DFT results

Within r²SCAN, CaK$_2$O$_4$Sn (P2/m) is found to have a mean distance from K to its 6 nearest neighbours of 2.740 Å.